SrFe4Si2P2 (P4/nmm); DFT-r2SCAN; unit cell volume: 1025 Å³; number of formula units Z: 8
monoclinic Sn2Ge2SeSTe2 (Pm); DFT-HSE06; unit cell volume (8 atoms): 217.7 Å³